Simulation summary

intermetallic Ho2NiAl3 (R-3m) by PET-OMat corrected by r²SCAN, by thermodynamic integration -> Tm 1249 K, latent heat of melting from a potential corrected by density functional theory 103.2 kJ/mol, solid-to-liquid volume change predicted by a DFT-corrected ML potential 8.2 %
intermetallic Sc2Ni3Be14 (R-3m) by PET-OMat corrected by r²SCAN, by thermodynamic integration -> Tm 1435 K, latent heat of melting from a potential corrected by density functional theory 329 kJ/mol, solid-to-liquid volume change predicted by a DFT-corrected ML potential 2.4 %
barium strontium hafnium oxide BaSrHf2O6 (Pmma) by PET-MAD corrected by r²SCAN, by thermodynamic integration -> Tm 2584 K, latent heat of melting from a potential corrected by density functional theory 330 kJ/mol, solid-to-liquid volume change predicted by a DFT-corrected ML potential 27.3 %
magnesium scandium chloride Mg2ScCl7 (C2/m) by PET-MAD corrected by r²SCAN+rVV10, by thermodynamic integration -> Tm 859 K, latent heat of melting from a potential corrected by density functional theory 107 kJ/mol, solid-to-liquid volume change predicted by a DFT-corrected ML potential 16.3 %